Simulation summary

r2SCAN gives Rb8Ga5H15 in Fd-3 a H 1s orbital occupancy per atom of 1.3 and a hydrogen 1s band centre (filled states only, valence band top at zero) of -2.55 eV. r2SCAN gives Ca5InGa4 in #123 an In 5s orbital occupancy per atom of 1.5, a mean energy of the filled indium 5s states measured from the Fermi level of -5.25 eV, an In 5p orbital occupancy per atom of 2.7, a mean energy of the filled indium 5p states measured from the Fermi level of -1.59 eV, a Ga 4s orbital occupancy per atom of 1.6 and a mean energy of the filled gallium 4s states measured from the Fermi level of -5.87 eV. r2SCAN gives Y6As3PS2 in #12 an Y 4d orbital occupancy per atom of 2.0, an As 4s orbital occupancy per atom of 1.5, a mean energy of the filled arsenic 4s states measured from the Fermi level of -11.25 eV, an As 4p orbital occupancy per atom of 4.0, a mean energy of the filled arsenic 4p states measured from the Fermi level of -3.11 eV and a P 3p orbital occupancy per atom of 4.0. r2SCAN gives Hf4CoAuP2 in #6 a P 3p orbital occupancy per atom of 3.8 and a mean energy of the filled phosphorus 3p states measured from the Fermi level of -4.53 eV. r2SCAN gives MgNiIrIn in #216 a Ni 3d orbital occupancy per atom of 9.0, a mean energy of the filled nickel 3d states measured from the Fermi level of -1.93 eV, an Ir 5d orbital occupancy per atom of 8.4, a mean energy of the filled iridium 5d states measured from the Fermi level of -2.59 eV, an In 5s orbital occupancy per atom of 1.3 and a mean energy of the filled indium 5s states measured from the Fermi level of -6.90 eV. r2SCAN predicts that Sr3Ir2Zn3 in Cmcm has an Ir 5d orbital occupancy per atom of 8.8, a mean energy of the filled iridium 5d states measured from the Fermi level of -1.98 eV, a Zn 3d orbital occupancy per atom of 10 and a mean energy of the filled zinc 3d states measured from the Fermi level of -7.19 eV. r2SCAN gives Ti5PtSb3 in #193 a Sb 5p orbital occupancy per atom of 3.7 and a mean energy of the filled antimony 5p states measured from the Fermi level of -3.87 eV. r2SCAN+U gives LiMn2F6 in #5 a Mn 3d orbital occupancy per atom of 4.9, a manganese 3d band centre (filled states only, valence band top at zero) of -3.12 eV, a F 2p orbital occupancy per atom of 5.7 and a fluorine 2p band centre (filled states only, valence band top at zero) of -4.49 eV.